Calculated properties

Q: What does PET-OMAD-S (machine-learned potential) give for NaNbS3 (space group Amm2)?
A: The lowest ω_opt(Γ) (< 0 if imaginary) is -49.03 cm-1.

Q: What does SevenNet-l3i5 (machine-learned potential) give for tetragonal Ni6GeTe2 (space group #107)?
A: The lowest ω_opt(Γ) (< 0 if imaginary) is 47.05 cm-1.

Task: estimate the LDA result for cubic InRh2Zn (space group #225).
Answer: lowest ω_opt(Γ) (< 0 if imaginary) 175.2 cm-1

Task: estimate the PET-MAD-S 1.6 (machine-learned potential) result for orthorhombic Cu2ZnGeS4 (CZGeS) (space group #40).
Answer: lowest ω_opt(Γ) (< 0 if imaginary) 57.09 cm-1

Task: estimate the GAM result for rhombohedral Hg5Se2Te3 (space group #160).
Answer: lowest ω_opt(Γ) (< 0 if imaginary) 14.96 cm-1

Q: What does PET-OMat-S (machine-learned potential) give for cubic CuNi7 (space group #225)?
A: The lowest ω_opt(Γ) (< 0 if imaginary) is 142.7 cm-1.

Q: What does SevenNet-l3i5 (machine-learned potential) give for trigonal HgSe (mercury(II) selenide) (space group #154)?
A: The lowest ω_opt(Γ) (< 0 if imaginary) is 18.79 cm-1.

Task: estimate the HSE06 result for tetragonal Ag2MgSc3 (space group #123).
Answer: lowest ω_opt(Γ) (< 0 if imaginary) 75.32 cm-1

Q: What does GGA-PBEsol give for ZnTi2N MAX phase (+1% biaxial strain in the (0001) plane)?
A: The lowest ω_opt(Γ) (< 0 if imaginary) is 84.27 cm-1.

Q: What does rVV10 give for PtTiNb2S8 (space group P3m1) (-1.2% biaxial strain in the (0001) plane)?
A: The lowest ω_opt(Γ) (< 0 if imaginary) is 21.00 cm-1.

Task: estimate the r2SCAN+D3(BJ) result for solid hydrogen peroxide (HO) (at 4 GPa).
Answer: lowest ω_opt(Γ) (< 0 if imaginary) 118.7 cm-1

Task: estimate the r2SCAN+rVV10 result for trigonal PtSn2SSe5 (space group #156).
Answer: lowest ω_opt(Γ) (< 0 if imaginary) 20.42 cm-1

Q: What does r²SCAN give for In4SSe (space group C2/m)?
A: The lowest ω_opt(Γ) (< 0 if imaginary) is 38.40 cm-1.

Task: estimate the GGA-PBEsol result for tetragonal Pt6MoMg (space group #123).
Answer: lowest ω_opt(Γ) (< 0 if imaginary) 94.49 cm-1, phonon-limited in-plane resistivity ρ_ab at room temperature 21.11 μΩ cm, c-axis resistivity due to electron-phonon scattering at room temperature 52.55 μΩ cm, dimensionless electron–phonon coupling λ_el-ph 0.265 and electronic mean free path at room temperature 6.446 nm

Q: What does r²SCAN give for Ba2ScZrO6 (space group Fm-3m)?
A: The lowest ω_opt(Γ) (< 0 if imaginary) is 82.34 cm-1.

Q: What does GGA-PBEsol give for gupeiite (triiron silicide) (-3.6% uniaxial strain along [110])?
A: The lowest ω_opt(Γ) (< 0 if imaginary) is 263.4 cm-1.